According to PET-MAD-S 1.6+D3(BJ) (machine-learned potential), Rb2LiSb [Cmcm] has a cell volume V of 611.9 Å³ and a number of formula units Z of 4.
According to SevenNet-l3i5+D3(BJ) (machine-learned potential), orthorhombic ZnAl2O4 [Cmcm, orthorhombic] has a unit cell volume of 244.8 Å³ and a number of formula units Z of 4.
According to r²SCAN+U, Cs2NiFeO4 [P21] has a conventional cell volume of 580.2 Å³ and a number of atoms in the cell of 32.
At the r²SCAN+rVV10 level, orthorhombic TiTaNbMo3 [Cmm2, orthorhombic] shows a unit cell volume (Z = 2) of 195.3 Å³.
At the hybrid DFT (HSE06) level, rhombohedral LiMgGaTeO6 [R3, rhombohedral] shows a volume of the conventional unit cell (hexagonal axes) of 300.6 Å³ and a number of formula units Z of 3.
According to DFT (r2SCAN), rhombohedral InGaTe2 [R3m, rhombohedral] has a cell volume V (hexagonal axes) of 415.2 Å³ and a number of formula units Z of 3.
At the r²SCAN+rVV10 level, monoclinic K2CrSe3 [C2/c, monoclinic] shows a conventional cell volume (Z = 4) of 676.8 Å³.
According to hybrid DFT (HSE06), orthorhombic Hf4PtZn [Cmmm, orthorhombic] has a cell volume (12 atoms) of 236.4 Å³.
At the DFT (r2SCAN) level, cubic La2AgIn [Fm-3m, cubic] shows a cell volume V of 477.3 Å³, a number of formula units Z of 4 and a volume per atom of 29.83 Å³.
At the r²SCAN+rVV10 level, monoclinic ZnNiSi2O6 [C2/c, monoclinic] shows a volume of the conventional unit cell of 422.0 Å³ and a number of formula units Z of 4.
According to PET-OMat-S (machine-learned potential), ZrHfN2 [Pmmn] has a volume of the unit cell of 95.24 Å³ and a number of formula units Z of 2.
According to PBE+D3(BJ), trigonal TaMoSe3Te [P3m1, trigonal] has a unit-cell volume (Z = 2) of 258.7 Å³ and a volume per atom of 21.56 Å³.
According to PET-OMAD-S (machine-learned potential), tetragonal ordered Al0.5Ga0.5Sb [P-4m2, tetragonal] has a volume of the conventional unit cell of 115.3 Å³ and a number of atoms in the cell of 4.
At the r²SCAN+U level, triclinic Na2Mn2O5 [P-1, triclinic] shows a cell volume of 191.0 Å³ and a number of formula units Z of 2.
At the DFT (r2SCAN) level, cubic HfWTc2 [Fm-3m, cubic] shows a volume of the conventional unit cell of 255.5 Å³ and a number of atoms in the cell of 16.
According to DFT (r2SCAN), Mg5FeS6 [C2/m] has a unit cell volume of 413.6 Å³, a number of atoms in the cell of 24 and a volume per atom of 17.24 Å³.